Calculated properties

| Formula | Space group | Method | Result |
|---|---|---|---|
| Zn | R3̄m, no. 166 | r2SCAN+D3(BJ) | unit-cell volume (hexagonal axes, 3 atoms) 42.78 Å³ |
| MoTiN₂ | P3m1, no. 156 | DFT (PBEsol) | conventional cell volume (4 atoms) 46.65 Å³ |
| GaO | Imm2, no. 44 | hybrid DFT (HSE06) | volume of the unit cell (8 atoms) 124.2 Å³ |
| ULi₃O₄ | I4/mmm, no. 139 | MACE-MPA-0 (machine-learned potential) | unit cell volume 172.7 Å³; number of formula units Z 2 |
| Ca₂Cs₄Te₃S | Cm, no. 8 | DFT-LDA | volume of the conventional unit cell 867.2 Å³; number of atoms in the cell 20; volume per atom 43.36 Å³ |
| Hf₄ZnMgN₆I₂ | I4/mmm, no. 139 | DFT (r2SCAN) | unit-cell volume 419.6 Å³; number of atoms in the cell 28 |
| La₄PTe₃ | Cmmm, no. 65 | PET-OMat-S (machine-learned potential) | cell volume (16 atoms) 520.1 Å³ |
| Rb2YbBeI6 | Cmc21 | DFT (r2SCAN) | unit cell volume (40 atoms) 1768 Å³; volume per atom 44.19 Å³ |